manganese germanide (Mn5Ge3) in No. 140
functional: r²SCAN
energy above the hull (EAH): 22 meV per atom
cohesive energy of the solid: 3.64 eV/atom
D(EF): 0.42 per eV per atom
unrenormalized Sommerfeld coefficient γ0: 8.00 mJ/(mol K²)
crystal density: 6.96 g/cm³